Formula & Space group & Functional & Calculated least direct gap [eV] & Calculated band gap with spin-orbit coupling [eV] \\
\hline
Rb2K3NaF6 & C2/m & HSE & 7.96 & 7.91 \\